Computed values

With DFT-r2SCAN, we obtain for the Sc-Ru-Ga compound ScRuGa (Imma, No. 74) a unit cell volume (Z = 4) of 196.2 Å³. Calculations on Ta3Ag2 (Fmmm) with r²SCAN+SOC yield a unit cell volume of 350.4 Å³ and a number of atoms in the cell of 20. Calculations on the Pd-Ag-Hg compound Pd$_{4}$Ag$_{3}$Hg (Pmmm, No. 47) with DFT-r2SCAN yield a unit cell volume of 131.2 Å³, a number of formula units Z of 1 and a volume per atom of 16.40 Å³. With PET-MAD-S 1.6 (machine-learned potential), we obtain for the Sc-Pt-Zn-Ga compound ScPt$_{2}$Zn$_{2}$Ga$_{2}$ (R$\bar{3}$m, No. 166) a unit cell volume (hexagonal axes, 21 atoms) of 342.6 Å³. Calculations on Ge$_{2}$SiS$_{6}$ (Ibam, No. 72) with r²SCANh yield a unit cell volume of 862.6 Å³, a number of atoms in the cell of 36 and a volume per atom of 23.96 Å³. Calculations on the copper nickel manganese oxide Cu$_{2}$NiMn$_{3}$O$_{8}$ (R$\bar{3}$m, No. 166) with DFT-r2SCAN yield a unit cell volume (hexagonal axes) of 419.2 Å³, a number of formula units Z of 3 and a volume per atom of 9.980 Å³. Calculations on fluorite zirconium dioxide with GAM yield a unit cell volume (Z = 4) of 135.8 Å³. Calculations on the scandium indium nitride Sc$_{2}$InN$_{3}$ (P2/m, No. 10) with DFT (LDA) yield a unit cell volume (12 atoms) of 135.4 Å³ and a volume per atom of 11.28 Å³. With DFT (LDA), we obtain for zinc-blende GaN (F-43m) a unit cell volume of 92.11 Å³ and a number of formula units Z of 4. With r²SCAN+rVV10, we obtain for K$_{4}$GeSe$_{4}$ (Pnma, No. 62) a unit cell volume of 1227 Å³ and a number of formula units Z of 4. With SevenNet-0 (machine-learned potential), we obtain for Zr$_{2}$GeSiO$_{8}$ (C2/m, No. 12) a unit cell volume of 264.3 Å³ and a number of formula units Z of 2. Calculations on ordered CdSe$_{0.625}$Te$_{0.375}$ (P3m1, No. 156) with Stillinger-Weber (force field) yield a unit cell volume of 479.1 Å³, a number of atoms in the cell of 16 and a volume per atom of 29.94 Å³.